Simulation summary

According to r²SCAN+D3(BJ), titanium selenide (TiSe3) (#63) has a volume of the unit cell (Z = 4) of 349.4 Å³. At the r2SCAN level, Cs4Ge3S3 (#42) shows a conventional cell volume (40 atoms) of 1477 Å³ and a volume per atom of 36.93 Å³. At the r2SCAN level, Ruddlesden-Popper Sr2HfO4 (I4/mmm) shows a unit cell volume (14 atoms) of 212.3 Å³. At the r²SCAN+rVV10 level, promethium mercury telluride (PmHg2Te) (#63) shows a cell volume V of 432.3 Å³ and a number of formula units Z of 4. According to PBEsol, Sn5Se2Te3 (#166) has a volume of the unit cell (hexagonal axes) of 872.5 Å³ and a number of atoms in the cell of 30. According to PBEsol, the Mg-Zn-Al compound Mg4ZnAl (#97) has a unit-cell volume (12 atoms) of 242.4 Å³ and a volume per atom of 20.20 Å³. According to SevenNet-l3i5 (machine-learned potential), bismuth gallium oxide (BiGaO3) (#161) has a volume of the unit cell (hexagonal axes) of 376.2 Å³ and a number of atoms in the cell of 30. At the AM05 level, the Sc-Co-Cu compound Sc4CoCu3 (#123) shows a unit-cell volume (8 atoms) of 129.1 Å³. At the SevenNet-l3i5 (machine-learned potential) level, In3GaP2Sb2 (#42) shows a volume of the conventional unit cell (32 atoms) of 947.1 Å³. According to r2SCAN, Ga2B2N3P (#160) has a volume of the unit cell (hexagonal axes, 24 atoms) of 245.4 Å³. According to PBEsol, hafnium zirconium arsenide (Hf2Zr2As) (#164) has a unit cell volume of 107.1 Å³ and a number of atoms in the cell of 5. According to r2SCAN, KBa11Ru4H24O3F (#83) has a unit cell volume of 642.8 Å³ and a number of formula units Z of 1. According to PBEsol, cesium rubidium oxide (CsRb3O4) (#5) has a unit cell volume of 359.3 Å³, a number of formula units Z of 2 and a volume per atom of 22.46 Å³. According to rVV10, tin copper oxide (Sn3CuO4) (#99) has a unit cell volume (8 atoms) of 138.6 Å³. According to r2SCAN, barium iridium oxide (Ba4IrO7) (#7) has a unit-cell volume of 410.9 Å³ and a number of atoms in the cell of 24. According to r2SCAN, gold tin bismuth antimonide (Au3SnBiSb) (#63) has a cell volume (Z = 4) of 577.2 Å³. According to r2SCAN, stannite Cu2HgSiTe4 (#121) has a cell volume V of 448.3 Å³ and a number of formula units Z of 2. At the r2SCAN level, the Ca-La-Y compound CaLa5Y6 (#12) shows a unit cell volume (Z = 2) of 863.3 Å³. At the r2SCAN level, the Fe-Pd-Cu-Al compound Fe6PdCuAl8 (#123) shows a unit cell volume of 202.4 Å³, a number of formula units Z of 1 and a volume per atom of 12.65 Å³. At the PET-OMat-S+D3(BJ) (machine-learned potential) level, barium calcium gallium phosphide (Ba2CaGa2P4) (#12) shows a conventional cell volume of 438.4 Å³ and a number of formula units Z of 2. According to r2SCAN, the Nb-Fe-Rh compound NbFe2Rh3 (#129) has a unit cell volume (Z = 2) of 167.8 Å³. At the r²SCAN+D4 level, SiClF3 (#160) shows a conventional cell volume (hexagonal axes) of 300.0 Å³ and a number of formula units Z of 3. At the PBE+D3 level, rubidium potassium chloride (RbK5Cl6) (#12) shows a unit-cell volume (Z = 2) of 808.7 Å³. According to PET-OMat-S (machine-learned potential), iron thallium sulfide (Fe3TlS3) (#176) has a unit cell volume (14 atoms) of 268.1 Å³.